Compound	Space group	Method	Constant-volume heat capacity at 50 K [J/(mol K)]	Constant-volume heat capacity at 100 K [J/(mol K)]	Constant-volume heat capacity at 200 K [J/(mol K)]	Constant-volume heat capacity at 298 K [J/(mol K)]	Constant-volume heat capacity at 600 K [J/(mol K)]	Constant-volume heat capacity at 1000 K [J/(mol K)]
RbCr3O8	C2/m	r²SCAN+U	49	103	175	216	269	287
Magnéli phase V₅O₉	P1̄, triclinic	r²SCAN+U	18	80	199	263	323	339
cubic V₃Zr₃C	Fd3̄m, cubic	r²SCAN	38.5	97.3	142.1	157.5	170.1	172.9
orthorhombic AgK₂As	Cmcm, orthorhombic	r²SCAN+rVV10	50.0	80.4	94.0	97.2	99.2	99.6
orthorhombic Rb₂Te₂	Pbam, orthorhombic	r²SCAN+rVV10	68.4	89.2	96.8	98.4	99.6	99.6
Ruddlesden–Popper antiperovskite Li₇O₂Br₃	-	r²SCAN	55	125	214	252	286	294
triclinic WNa₄O₅	P1̄, triclinic	r²SCAN	29	84	162	198	234	244
GaC4N2H4Cl3	C2/c	r²SCAN+rVV10	52	95	143	176	248	291
monoclinic CuBS₂	P2₁, monoclinic	r²SCAN	18.4	40.8	66.4	78.8	92.8	97.2
Ga3O3(AsO4)	R3m	r²SCAN	30	81	156	198	248	264
Ba2CaWO6	C2/m	r²SCAN	55	110	173	204	235	244
Sm3SbO7	Cmcm	r²SCAN	41	98	177	218	257	267
orthorhombic Sc₂Ba₂O₅	Pnma, orthorhombic	r²SCAN	37.8	91.8	158.4	187.2	213.3	220.5
hexagonal elpasolite Cs2NaAlF6	R-3m	r²SCAN	62	120	186	214	239	246
orthorhombic InMgSb	Pnma, orthorhombic	r²SCAN+rVV10	37.5	57.6	69.3	72.3	74.1	74.7
monoclinic VNbO₄	P2₁/c, monoclinic	r²SCAN+U	9.6	36.6	87.0	112.8	138.6	145.2
Cu2InGaO4	P-3m1	r²SCAN	35.2	74.4	128.8	157.6	187.2	194.4
orthorhombic HgC₄N₂H₄Cl₂	Imma, orthorhombic	r²SCAN+rVV10	60	99	133	160	226	269
rhombohedral TiAg₆F₁₂	R3̄, rhombohedral	r²SCAN	165	287	391	429	462	469
orthorhombic ordered K₀.₇₅Li₀.₂₅Si	Pnma, orthorhombic	r²SCAN	17.0	30.0	41.2	45.2	48.6	49.4
rhombohedral GdRbO₂	R3̄m, rhombohedral	r²SCAN	25.2	50.8	78.0	88.4	96.8	98.8
tetragonal Ga₂Ba₄Te₂S₅	P4/mbm, tetragonal	r²SCAN+rVV10	126	225	289	307	320	322
monoclinic Hg₂MgTe₃	Cc, monoclinic	r²SCAN+rVV10	80.4	118.2	139.2	144.6	148.2	149.4
ZrGeF6	P2/c	r²SCAN+rVV10	32.0	81.6	143.2	169.6	191.2	196.0